Simulation summary

At the r2SCAN+rVV10 level, CdSb2Sr (Imm2) shows a conventional cell volume (16 atoms) of 471.8 Å³.